First-principles data

tetragonal NaBiTi2O6 (bismuth sodium titanate) [P4mm] was studied in MACE-MPA-0+D3(BJ) (machine-learned potential), where its conventional cell volume equals 124.2 Å³ and its number of formula units Z equals 1.
Within r²SCAN, hexagonal CoErGe [P-62m] is found to have a volume of the conventional unit cell (9 atoms) of 158.6 Å³.
Within r²SCAN, W2CuGaAl4 [Pmm2] is found to have a unit-cell volume of 115.4 Å³ and a number of atoms in the cell of 8.
TlIn2P3 [P3m1] was studied in SevenNet-l3i5 (machine-learned potential), where its unit cell volume (Z = 1) equals 161.4 Å³ and its volume per atom equals 26.90 Å³.
monoclinic Li2SiS3 [Cc] was studied in GGA-PBEsol, where its conventional cell volume equals 459.0 Å³ and its number of formula units Z equals 4.
hexagonal ScSe (scandium monoselenide) [P-6m2] was studied in SevenNet-0 (machine-learned potential), where its volume of the conventional unit cell (2 atoms) equals 41.98 Å³.
monoclinic PdGeSe4 [P2/m] was studied in r²SCAN+D3(BJ), where its cell volume V equals 134.3 Å³, its number of formula units Z equals 1 and its volume per atom equals 22.38 Å³.
Within HSE, trigonal FeAl3Ba2O8 [P3] is found to have a unit cell volume of 214.4 Å³ and a number of atoms in the cell of 14.